Calculated properties

crystal & case & method & remark & E$_{t}$ − E$_{V}$, vertical transition +1 → 0 [eV] & unrelaxed charge transition level, energy below E$_{CBM}$, +1 → 0 in the +1 geometry [eV] & E$_{t}$ − E$_{V}$, vertical transition 0 → +1 [eV] & unrelaxed charge transition level, energy below E$_{CBM}$, 0 → +1 in the 0 geometry [eV] & E$_{t}$ − E$_{V}$, vertical transition 0 → -1 [eV] & unrelaxed charge transition level, energy below E$_{CBM}$, 0 → -1 in the 0 geometry [eV] \\
\hline
amorphous ZrO2 & V on Zr's site, mean over sites & HSE06 hybrid DFT & this method missed its lab check; a learned potential made the glass & 2.96 & 2.25 & 0.68 & 4.53 & 4.02 & 1.19 \\